First-principles data

Calculations on the Pt7Te(001) surface (I4/mmm) (slab: large) with BEEF-vdW, on RPBE's structures yield an adsorption energy of H by BEEF-vdW of 0.82 eV, an adsorption energy of OOH by BEEF-vdW of 3.98 eV and an adsorption energy of H less that of OOH by BEEF-vdW of -3.16 eV. With r2SCAN+rVV10, we obtain for Ba12RhAu5 (C2/m) a states at the Fermi level per eV per atom of its element (Ba 5d) of 0.76, a states at the Fermi level per eV per atom of its element (Rh 4d) of 0.11 and a states at the Fermi level per eV per atom of its element (Au 5d) of 0.022. Calculations on a random solid solution of ZnSn(Sb0.896P0.104)2 (I-42d) with HSE06 yield a theoretical band gap of 0.6 eV. With r2SCAN, we obtain for YSc2MgC (P4/mmm) a resistivity times mean free path along worst axis of 55.8 ×10⁻¹⁶ Ω m². Calculations on the Co6Ge2B(010) surface (Amm2) with r2SCAN yield a work function of 4.7 eV. With r2SCAN+rVV10, we obtain for Y2AuTe (Cmcm) a states at the Fermi level of 0.48 per eV per atom. Calculations on MgPt2In (I4/mmm) (+3% biaxial strain in the (001) plane) with optB88-vdW yield a volume of 17 Å³ per atom. Calculations on WMoSe3S (P-6m2) with r2SCAN+SOC (remark: The undoped crystal's own electrons and holes change the coefficient by 10 μV/K or more up to 10¹⁸ per cm³ at 600 K and up to 10¹⁹ at 900 K, and the second set's often at heavier doping and lower temperature too. Those values, of which some even have their sign reversed, hang on the gap, and on giving electrons and holes the same relaxation time. r2SCAN usually makes a gap too narrow. HSE06 gives these bands a gap of 0.79 eV) yield a undoped conductivity over relaxation time (300 K) of 2.5e-05 ×10¹⁸ per Ω m s, a undoped conductivity over relaxation time (600 K) of 0.017 ×10¹⁸ per Ω m s and a undoped conductivity over relaxation time (900 K) of 0.18 ×10¹⁸ per Ω m s.